Computed values

1. Fe-Co-Ni compound Fe2CoNi (P4/mmm): PET-OMat-S (machine-learned potential) volume of the conventional unit cell 45.80 Å³, number of formula units Z 1
2. BN (P-6m2): PBE+D2 volume of the conventional unit cell 33.25 Å³, number of formula units Z 2, volume per atom 8.312 Å³
3. Mn2HfTe4 (C2/m): r²SCAN+rVV10 volume of the conventional unit cell 375.9 Å³, number of formula units Z 2
4. V2SbS (R3m): optB86b-vdW volume of the conventional unit cell (hexagonal axes, 12 atoms) 195.3 Å³, volume per atom 16.27 Å³
5. tungsten oxide WO3 (P-421m): PET-OMat-S (machine-learned potential) (remark: doubtful) volume of the conventional unit cell (16 atoms) 229.6 Å³, volume per atom 14.35 Å³
6. Tl3AsSe2S (Cm): DFT-PBE volume of the conventional unit cell 436.6 Å³, number of atoms in the cell 14, volume per atom 31.19 Å³
7. GaAl5NAs5 (P3m1): SevenNet-l3i5 (machine-learned potential) volume of the conventional unit cell (12 atoms) 255.5 Å³, volume per atom 21.29 Å³
8. rock salt LiBr (Fm-3m): r²SCAN+U volume of the conventional unit cell (8 atoms) 164.6 Å³
9. Pb2HgSeTe2 (Imm2): PET-MAD-S 1.6 (machine-learned potential) volume of the conventional unit cell (12 atoms) 374.4 Å³, volume per atom 31.20 Å³
10. RbMn2PPo (I4mm): DFT (r2SCAN) volume of the conventional unit cell (10 atoms) 277.7 Å³
11. In2SbBi (P-4m2): DFT (LDA) volume of the conventional unit cell 140.8 Å³, number of atoms in the cell 4
12. GeBi2Se2Te2 (R-3m): DFT (r2SCAN) volume of the conventional unit cell (hexagonal axes, Z = 3) 603.7 Å³
13. barium titanium palladium arsenide BaTi2PdAs4 (P-1): DFT (r2SCAN) volume of the conventional unit cell (64 atoms) 1364 Å³
14. CdAg5 (P4/mmm): mBEEF volume of the conventional unit cell 107.7 Å³, number of atoms in the cell 6, volume per atom 17.95 Å³
15. cadmium indium bismuth oxide Cd2InBiO6 (R3): DFT (r2SCAN) volume of the conventional unit cell (hexagonal axes, Z = 3) 402.0 Å³
16. Nb-Ga-Sn compound Nb12GaSn3 (Pmmm): DFT (r2SCAN) volume of the conventional unit cell 293.0 Å³, number of formula units Z 1
17. indium aluminum antimonide In3AlSb4 (P2/m): DFT-PBEsol volume of the conventional unit cell 211.7 Å³, number of formula units Z 1
18. barium zinc beryllium oxide BaZnBe2O4 (P-62c): DFT (r2SCAN) volume of the conventional unit cell 193.0 Å³, number of atoms in the cell 16
19. magnesium gallium aluminum oxide MgGaAlO4 (P4122): DFT (r2SCAN) volume of the conventional unit cell (Z = 4) 271.9 Å³
20. nickel phosphide NiP2 (Pnnm): DFT-PBEsol volume of the conventional unit cell 80.62 Å³, number of atoms in the cell 6
21. rock salt GdSb: r²SCAN+rVV10 volume of the conventional unit cell (8 atoms) 242.5 Å³, volume per atom 30.31 Å³
22. Lu3Fe6Ge2SiC3 (Cmcm): DFT (r2SCAN) volume of the conventional unit cell 805.8 Å³, number of atoms in the cell 60, volume per atom 13.43 Å³
23. Al2NP (Pmn21): DFT-PBEsol volume of the conventional unit cell (Z = 2) 116.6 Å³
24. CdPb2ZnO4 (Imm2): DFT (r2SCAN) volume of the conventional unit cell 304.4 Å³, number of formula units Z 2